Calculated properties

When dicesium sodium hexacyanocobaltate (P2$_1$/c, monoclinic) is calculated with DFT (r2SCAN), the energy above hull is 27 meV/atom, the cohesive energy is 5.35 eV/atom and the density is 2.70 g/cm³.
We ran DFT (r2SCAN) on AgCrF7 (Pnma) and found that its energy above hull is 10 meV/atom, its cohesive energy is 3.44 eV/atom and its density is 3.71 g/cm³.
We ran r2SCAN+rVV10 on anti-PbCl2-type dicesium selenide and found that its energy above hull is 0.0 meV/atom, its cohesive energy is 2.74 eV/atom and its density is 4.46 g/cm³. In the lab, Cs2Se (phase not stated) shows a cohesive energy of 2.85 eV per atom (heats of formation) and a density of 4.39 g/cm³ (pycnometric).
When SrSnF$_4$ (strontium tin fluoride) (P4/nmm, tetragonal) is calculated with r2SCAN+rVV10, the energy above hull is 15 meV/atom, the cohesive energy is 4.85 eV/atom, the density is 5.10 g/cm³ and the formation energy with spin-orbit coupling is -3.353 eV/atom.
When EuNpO$_3$ (europium neptunium oxide) (Pnma, orthorhombic) is calculated with DFT (r2SCAN) (remark: One compound that might be among its lowest competing phases, Eu5Np3O12 (structure by analogy, space group P-62m, with 20 atoms in its primitive cell), went uncalculated, so the energy above the hull may be too low), the energy above hull is 11 meV/atom.
When Tb$_7$IrBr$_{12}$ (terbium iridium bromide) (R$\bar{3}$, rhombohedral) is calculated with r2SCAN+rVV10 (remark: 4f levels left out), the energy above hull is 4 meV/atom, the density is 6.02 g/cm³ and the formation energy with spin-orbit coupling is -1.876 eV/atom.
When Cs3K3MnBr8 (R-3m) is calculated with r2SCAN+U+rVV10, the energy above hull is 61 meV/atom and the density is 3.27 g/cm³.
When AgCd$_2$InS$_4$ (silver cadmium indium sulfide) (I$\bar{4}$2m, tetragonal) is calculated with r2SCAN+rVV10, the energy above hull is 5 meV/atom, the cohesive energy is 3.27 eV/atom and the density is 4.85 g/cm³.
When CuHF3 (P21/c) is calculated with DFT (r2SCAN), the energy above hull is 25 meV/atom, the cohesive energy is 3.51 eV/atom and the density is 3.89 g/cm³.
We ran r2SCAN+U on Co$_2$CrO$_5$ (cobalt chromium oxide) (C2/c, monoclinic) and found that its energy above hull is 96 meV/atom and its density is 5.72 g/cm³.
When Cs$_2$KRhF$_6$ (cesium potassium rhodium fluoride) (Fm$\bar{3}$m, cubic) is calculated with DFT (r2SCAN), the energy above hull is 0.0 meV/atom, the cohesive energy is 3.96 eV/atom and the density is 4.66 g/cm³. In experiments on it, the density is 4.59 g/cm³ (elpasolite, powder).
When Cd$_2$STe (I$\bar{4}$2d, tetragonal) is calculated with r2SCAN+rVV10, the energy above hull is 19 meV/atom, the cohesive energy is 2.69 eV/atom, the density is 5.42 g/cm³ and the formation energy with spin-orbit coupling is -0.627 eV/atom.
We ran r2SCAN+U on MgMnF$_6$ (magnesium manganese fluoride) (P$\bar{3}$1c, trigonal) and found that its energy above hull is 12 meV/atom and its density is 3.56 g/cm³. In experiments on MgMnF6 (LiSbF6 type, R-3), the density is 3.39 g/cm³ (X-ray density).
When CsHg$_3$Br$_7$ (cesium mercury bromide) (C2/m, monoclinic) is calculated with r2SCAN+rVV10, the energy above hull is 23 meV/atom, the cohesive energy is 2.03 eV/atom, the density is 6.03 g/cm³ and the formation energy with spin-orbit coupling is -0.810 eV/atom.
We ran DFT (r2SCAN) on strontium tin oxide (P2$_1$/c, monoclinic) and found that its energy above hull is 76 meV/atom, its cohesive energy is 5.12 eV/atom, its density is 6.05 g/cm³ and its formation energy with spin-orbit coupling is -2.401 eV/atom. Experiment gives SrSnO3 (perovskite, Pnma) a density of 6.434 g/cm³ (from unit-cell volume).
When K$_5$PtAuO$_2$ (potassium platinum gold oxide) (P4/mmm, tetragonal) is calculated with r2SCAN+rVV10, the energy above hull is 86 meV/atom, the cohesive energy is 3.07 eV/atom, the density is 4.14 g/cm³ and the formation energy with spin-orbit coupling is -0.796 eV/atom.
When PbCu2(SeO3)3 (P-1) is calculated with DFT (r2SCAN), the energy above hull is 0.0 meV/atom, the cohesive energy is 3.82 eV/atom, the density is 5.53 g/cm³ and the formation energy with spin-orbit coupling is -0.878 eV/atom. In experiments on PbCu2(SeO3)3 (P-1), the density is 5.61 g/cm³ (triclinic, single crystal, calculated from X-ray cell).
We ran DFT (r2SCAN) on half-Heusler ZrCoSb (F-43m) and found that its energy above hull is 0.0 meV/atom, its cohesive energy is 5.09 eV/atom, its density is 8.10 g/cm³ and its formation energy with spin-orbit coupling is -0.763 eV/atom.